DFT results

When tetragonal Cu<sub>2</sub>AgAsS<sub>4</sub> in I-42m is calculated with DFT-HSE06, the calculated smallest direct band-gap energy E<sub>g</sub>,dir is 1.46 eV, the calculated band-gap energy (incl. SOC) is 1.45 eV, the ρ is 4.60 g/cc and the energy above the convex hull of competing phases is 0 meV/atom.
When rhombohedral NpTlNa<sub>2</sub>Cl<sub>6</sub> in R3 is calculated with DFT-HSE06, the calculated smallest direct band-gap energy E<sub>g</sub>,dir is 3.84 eV.
We ran DFT-HSE06 on Ba4Ag2Mn2O2(AsO3)(AsO4)3 in P1 and found that its calculated smallest direct band-gap energy E<sub>g</sub>,dir is 2.77 eV.
We ran DFT-HSE06 on orthorhombic MnYbNaO<sub>3</sub> in Cmcm and found that its calculated smallest direct band-gap energy E<sub>g</sub>,dir is 2.76 eV.
In experiments on In4Te3 (Pnnm), the band gap is 0.48 eV (In4Se3 type, orthorhombic, direct). We ran DFT-r2SCAN on orthorhombic In<sub>4</sub>Te<sub>3</sub> in Pnnm and found that its calculated smallest direct band-gap energy E<sub>g</sub>,dir is 0.35 eV.
When cubic CdCs<sub>2</sub>GeCl<sub>6</sub> in Fm-3m is calculated with DFT-HSE06, the calculated smallest direct band-gap energy E<sub>g</sub>,dir is 3.53 eV and the calculated band-gap energy (incl. SOC) is 2.66 eV.
We ran r2SCAN+rVV10 on monoclinic CeRbSiS<sub>4</sub> in P2<sub>1</sub> and found that its calculated smallest direct band-gap energy E<sub>g</sub>,dir is 0.95 eV.
When trigonal HfAgKCl<sub>6</sub> in P-31c is calculated with DFT-HSE06, the calculated smallest direct band-gap energy E<sub>g</sub>,dir is 4.45 eV, the calculated band-gap energy (incl. SOC) is 4.39 eV and the calculated minimum direct band gap with spin-orbit coupling is 4.39 eV.
When α-FeLiPO<sub>4</sub> is calculated with DFT-HSE06, the calculated smallest direct band-gap energy E<sub>g</sub>,dir is 4.10 eV.
When monoclinic FeCaSiO<sub>5</sub> in C2/c is calculated with DFT-HSE06, the calculated smallest direct band-gap energy E<sub>g</sub>,dir is 1.02 eV.
We ran DFT-HSE06 on rhombohedral RbRhSe<sub>2</sub>O<sub>8</sub> in R-3 and found that its calculated smallest direct band-gap energy E<sub>g</sub>,dir is 3.89 eV and its calculated band-gap energy (incl. SOC) is 3.86 eV.
We ran DFT-HSE06 on Li3Mg2UO6 in C2/m and found that its calculated smallest direct band-gap energy E<sub>g</sub>,dir is 4.06 eV.
When monoclinic AuK<sub>2</sub>PO<sub>4</sub> in P2<sub>1</sub>/m is calculated with DFT-HSE06, the calculated smallest direct band-gap energy E<sub>g</sub>,dir is 3.23 eV, the calculated band-gap energy (incl. SOC) is 3.14 eV and the calculated minimum direct band gap with spin-orbit coupling is 3.15 eV.
We ran DFT-r2SCAN on SrAg4Sn in F-43m and found that its calculated smallest direct band-gap energy E<sub>g</sub>,dir is 0.31 eV and its calculated band-gap energy (incl. SOC) is 0.11 eV.
We ran DFT-HSE06 on β-Ca<sub>2</sub>SiO<sub>4</sub> and found that its calculated smallest direct band-gap energy E<sub>g</sub>,dir is 6.64 eV.
We ran DFT-r2SCAN on tetragonal In<sub>2</sub>Ir<sub>4</sub>SrGe<sub>4</sub> in I-42m and found that its calculated smallest direct band-gap energy E<sub>g</sub>,dir is 0.69 eV.
We ran DFT-HSE06 on monoclinic Nb<sub>2</sub>TiO<sub>7</sub> in Cm and found that its calculated smallest direct band-gap energy E<sub>g</sub>,dir is 3.77 eV and its calculated band-gap energy (incl. SOC) is 3.52 eV.
We ran DFT-HSE06 on rhombohedral Co<sub>2</sub>PbRbCl<sub>8</sub> in R-3 and found that its calculated smallest direct band-gap energy E<sub>g</sub>,dir is 0.17 eV.
When KEuHgSe3 in Cmcm is calculated with DFT-HSE06, the calculated smallest direct band-gap energy E<sub>g</sub>,dir is 0.59 eV.
When tetragonal Na<sub>2</sub>RbPSe<sub>4</sub> in P-42<sub>1</sub>c is calculated with r2SCAN+rVV10, the calculated smallest direct band-gap energy E<sub>g</sub>,dir is 1.78 eV.
When rhombohedral MnCaSr<sub>3</sub>O<sub>6</sub> in R-3c is calculated with DFT-HSE06, the calculated smallest direct band-gap energy E<sub>g</sub>,dir is 4.09 eV.
When triclinic HgTeO<sub>3</sub> in P-1 is calculated with DFT-HSE06, the calculated smallest direct band-gap energy E<sub>g</sub>,dir is 3.81 eV, the calculated band-gap energy (incl. SOC) is 3.53 eV and the calculated minimum direct band gap with spin-orbit coupling is 3.80 eV.
When orthorhombic NbLa<sub>3</sub>O<sub>4</sub>S<sub>3</sub> in Pna2<sub>1</sub> is calculated with DFT-HSE06, the calculated smallest direct band-gap energy E<sub>g</sub>,dir is 3.56 eV and the calculated band-gap energy (incl. SOC) is 3.54 eV.
We ran DFT-HSE06 on monoclinic MnCoBr<sub>4</sub> in C2/m and found that its calculated smallest direct band-gap energy E<sub>g</sub>,dir is 3.25 eV.